Within r2SCAN+rVV10, PuIBr in C2/m is found to have an average net Bader charge per Pu atom of 1.41 e, an average net Bader charge per I atom of -0.67 e and an average net Bader charge per Br atom of -0.74 e.
Sr3IrGa in Pmmn was studied in r2SCAN, where its average net Bader charge per Sr atom equals 1.20 e, its average net Bader charge per Ir atom equals -2.36 e and its average net Bader charge per Ga atom equals -1.25 e.
Within r2SCAN+U, Tl2NpBr2Cl4 in C2/m is found to have an average net Bader charge per Tl atom of 0.78 e, an average net Bader charge per Np atom of 2.28 e, an average net Bader charge per Br atom of -0.61 e and an average net Bader charge per Cl atom of -0.66 e.
Within r2SCAN, Hf2PdZnGe2 in Pmc21 is found to have an average net Bader charge per Hf atom of 1.48 e, an average net Bader charge per Pd atom of -0.86 e, an average net Bader charge per Zn atom of 0.01 e and an average net Bader charge per Ge atom of -1.06 e.
Within r2SCAN, Sc4MgAgAl2 in R-3m is found to have an average net Bader charge per Sc atom of 1.34 e, an average net Bader charge per Mg atom of 1.20 e, an average net Bader charge per Ag atom of -1.63 e and an average net Bader charge per Al atom of -2.46 e.
Zr2TiNi4As4 in Pm was studied in r2SCAN, where its average net Bader charge per Zr atom equals 1.60 e, its average net Bader charge per Ti atom equals 1.42 e, its average net Bader charge per Ni atom equals -0.20 e and its average net Bader charge per As atom equals -0.95 e.
Within r2SCAN, Y3AuGa3 in C2/m is found to have an average net Bader charge per Y atom of 1.63 e, an average net Bader charge per Au atom of -1.59 e and an average net Bader charge per Ga atom of -1.10 e.
Within r2SCAN, YCu3Ga4 in P4/mmm is found to have an average net Bader charge per Y atom of 1.74 e, an average net Bader charge per Cu atom of -0.66 e and an average net Bader charge per Ga atom of 0.06 e.
TaPt3Al2 in P4/mmm was studied in r2SCAN, where its average net Bader charge per Ta atom equals 1.15 e, its average net Bader charge per Pt atom equals -1.81 e and its average net Bader charge per Al atom equals 2.13 e.
Y4SiSbTe2 in P2/m was studied in r2SCAN+rVV10, where its average net Bader charge per Y atom equals 1.72 e, its average net Bader charge per Si atom equals -2.18 e, its average net Bader charge per Sb atom equals -1.82 e and its average net Bader charge per Te atom equals -1.43 e.
Within r2SCAN, Cs2RbNpO5 in Immm is found to have an average net Bader charge per Cs atom of 0.85 e, an average net Bader charge per Rb atom of 0.88 e, an average net Bader charge per Np atom of 2.89 e and an average net Bader charge per O atom of -1.09 e.
Within r2SCAN+U, AlNpO3 in R-3c is found to have an average net Bader charge per Al atom of 2.60 e, an average net Bader charge per Np atom of 2.15 e and an average net Bader charge per O atom of -1.58 e.
KCu2VCl8 in P-1 was studied in r2SCAN+rVV10, where its average net Bader charge per K atom equals 0.88 e, its average net Bader charge per Cu atom equals 0.87 e, its average net Bader charge per V atom equals 1.89 e and its average net Bader charge per Cl atom equals -0.56 e.
Fe2MoSi in P4/mmm was studied in r2SCAN, where its average net Bader charge per Fe atom equals -0.08 e, its average net Bader charge per Mo atom equals 0.30 e and its average net Bader charge per Si atom equals -0.14 e.
C10H18Cu3N4O16P4 in P-1 was studied in r2SCAN+rVV10, where its average net Bader charge per N atom equals -1.35 e, its average net Bader charge per H atom equals 0.35 e, its average net Bader charge per Cu atom equals 1.29 e, its average net Bader charge per C atom equals 0.32 e, its average net Bader charge per P atom equals 3.63 e and its average net Bader charge per O atom equals -1.41 e.
Rb2NbO2F3 in Pnma was studied in r2SCAN, where its average net Bader charge per Rb atom equals 0.90 e, its average net Bader charge per Nb atom equals 2.90 e, its average net Bader charge per O atom equals -1.16 e and its average net Bader charge per F atom equals -0.80 e.
Within r2SCAN, SrNi2RuGa4 in R-3m is found to have an average net Bader charge per Sr atom of 1.33 e, an average net Bader charge per Ni atom of -0.43 e, an average net Bader charge per Ru atom of -0.66 e and an average net Bader charge per Ga atom of 0.05 e.
La6ZnGa in I4/mmm was studied in r2SCAN, where its average net Bader charge per La atom equals 0.46 e, its average net Bader charge per Zn atom equals -1.21 e and its average net Bader charge per Ga atom equals -1.54 e.
Within r2SCAN+rVV10, TlAgPbAs2S5 in P-1 is found to have an average net Bader charge per Tl atom of 0.65 e, an average net Bader charge per Ag atom of 0.40 e, an average net Bader charge per Pb atom of 1.12 e, an average net Bader charge per As atom of 0.81 e and an average net Bader charge per S atom of -0.76 e.
Within r2SCAN, K2ZrTe3O12 in R-3m is found to have an average net Bader charge per K atom of 0.93 e, an average net Bader charge per Zr atom of 2.74 e, an average net Bader charge per Te atom of 3.52 e and an average net Bader charge per O atom of -1.26 e.
Li2MnNpCl8 in P2/m was studied in r2SCAN+U, where its average net Bader charge per Li atom equals 0.92 e, its average net Bader charge per Mn atom equals 1.47 e, its average net Bader charge per Np atom equals 2.37 e and its average net Bader charge per Cl atom equals -0.71 e.
Rb3Co2F9 in C2 was studied in r2SCAN+U, where its average net Bader charge per Rb atom equals 0.92 e, its average net Bader charge per Co atom equals 1.95 e and its average net Bader charge per F atom equals -0.74 e.
Sc5IrAl4 in P4/mmm was studied in r2SCAN, where its average net Bader charge per Sc atom equals 1.37 e, its average net Bader charge per Ir atom equals -2.12 e and its average net Bader charge per Al atom equals -1.18 e.
Y3Pd2Ag in P4/mmm was studied in r2SCAN, where its average net Bader charge per Y atom equals 1.63 e, its average net Bader charge per Pd atom equals -1.73 e and its average net Bader charge per Ag atom equals -1.43 e.
Within r2SCAN+rVV10, C16H28Cl2N4PdS2 in P-1 is found to have an average net Bader charge per N atom of -1.34 e, an average net Bader charge per H atom of 0.06 e, an average net Bader charge per Pd atom of 0.58 e, an average net Bader charge per C atom of 0.27 e, an average net Bader charge per S atom of -0.06 e and an average net Bader charge per Cl atom of -0.58 e.
Within r2SCAN, Sc3MgCo in P21/m is found to have an average net Bader charge per Sc atom of 0.97 e, an average net Bader charge per Mg atom of -0.96 e and an average net Bader charge per Co atom of -1.94 e.
SrMg4In4 in P42/nmc was studied in r2SCAN, where its average net Bader charge per Sr atom equals 1.39 e, its average net Bader charge per Mg atom equals 1.38 e and its average net Bader charge per In atom equals -1.72 e.
Within r2SCAN+rVV10, Sc6Bi2Sb3Te in C2/m is found to have an average net Bader charge per Sc atom of 1.57 e, an average net Bader charge per Bi atom of -1.53 e, an average net Bader charge per Sb atom of -1.66 e and an average net Bader charge per Te atom of -1.37 e.
Within r2SCAN, Sc6RhAl2 in P-62m is found to have an average net Bader charge per Sc atom of 1.28 e, an average net Bader charge per Rh atom of -3.16 e and an average net Bader charge per Al atom of -2.26 e.
Ti(HPO3)2 in P-3 was studied in r2SCAN+U+rVV10, where its average net Bader charge per Ti atom equals 2.53 e, its average net Bader charge per H atom equals -0.55 e, its average net Bader charge per P atom equals 3.68 e and its average net Bader charge per O atom equals -1.46 e.
ZrNi2Zn in P63/mmc was studied in r2SCAN, where its average net Bader charge per Zr atom equals 1.62 e, its average net Bader charge per Ni atom equals -0.80 e and its average net Bader charge per Zn atom equals -0.03 e.
Within r2SCAN, CsKAgF6 in C2 is found to have an average net Bader charge per Cs atom of 0.96 e, an average net Bader charge per K atom of 0.91 e, an average net Bader charge per Ag atom of 1.79 e and an average net Bader charge per F atom of -0.61 e.